Computed values

optB88-vdW gives CoAuIn3 intermetallic (P3m1, trigonal) (remark: doubtful: it includes the strain energy of another functional's geometry) a formation energy from the elements of 0.05 eV per atom.
r2SCAN meta-GGA predicts that yttrium aluminum iridium oxide (YAlIrO6) (P-31c, trigonal) has a formation energy from the elements of -2.33 eV per atom.
r2SCAN meta-GGA predicts that PrNiIn4 intermetallic (Cmcm, orthorhombic) has a formation energy from the elements of -0.47 eV per atom.
rVV10 gives a nanosheet of ordered GaTe0.5S0.5 (P63mc, hexagonal) (number of layers: 1) a formation energy from the elements of -0.40 eV per atom.